Calculated properties

formula & symmetry & case & method & result \\
\hline
Ag$_{2}$MgGeTe$_{4}$ & I$\bar{4}$2m & - & strained cells' stresses (r2SCAN) & longitudinal modulus, as AMSET was given it 61 GPa \\
AuGaS$_{2}$ & Cc & - & DFT (r2SCAN) & elastic constant (C44) 20.8 GPa; elastic constant (C55) 35.6 GPa; elastic constant (C66) 23.5 GPa; elastic constant (C15) 12.8 GPa; elastic constant (C25) 5.4 GPa; elastic constant (C35) 6.9 GPa \\
BiAs$_{3}$Se$_{6}$ & P2$_{1}$/m & - & r2SCAN+rVV10 & elastic constant (C46) 9.2 GPa \\
La$_{2}$YMgFe & P4/mmm & - & DFT (r2SCAN) & shear modulus 18.4 GPa; Young's modulus 47.9 GPa; Poisson ratio 0.30; density 5.01 g/cm³; hydrostatic bulk modulus 40.7 GPa; universal anisotropy index 0.22 \\
LiPd$_{2}$H$_{4}$ & Cmcm & - & DFT (r2SCAN) & density 6.44 g/cm³; energy above competing phases 36 meV/atom; cohesive energy 2.95 eV/atom; states at Fermi level 0.08 per eV per atom \\
La6MoO12 & R-3 & Mo vacancy, in the growth that favours it most & r2SCAN with HSE06 band edges & formation energy with Fermi level at valence band top (charge +4) 2.92 eV; formation energy with Fermi level at valence band top (charge +3) 3.43 eV; formation energy with Fermi level at valence band top (charge +2) 4.41 eV; formation energy with Fermi level at valence band top (charge +1) 5.56 eV; formation energy with Fermi level at valence band top (charge 0) 7.04 eV; formation energy with Fermi level at valence band top (charge -1) 8.85 eV \\
ScNi$_{5}$As & P4/mmm & - & DFT (r2SCAN) & volume 12.7 Å³ per atom \\
Nb$_{2}$CSb MAX phase & P6$_{3}$/mmc & - & DFT-PBEsol & lowest optical phonon at the zone centre (negative if imaginary) 85.06 cm⁻¹ \\
hexagonal thulium manganite & P6$_{3}$cm & - & r2SCAN+U & bulk modulus 177 GPa \\
CdSnO$_{3}$ (cadmium metastannate) & P2$_{1}$/m & ε_[010] = -0.75%, uniaxial & r2SCAN+D3(BJ) & static dielectric constant 9.2 \\
TaNbSi & Fmmm & - & PBEsol+DMFT & largest lasting moment of a d shell in the paramagnet 0.076 μB; largest instantaneous moment of a d shell 1.727 μB; mass enhancement of the quasiparticles 1.053 \\
Ca$_{2}$ZnO$_{3}$ & Immm & - & DFT (r2SCAN) & lowest optical phonon at the zone centre (negative if imaginary) -150.5 cm⁻¹ \\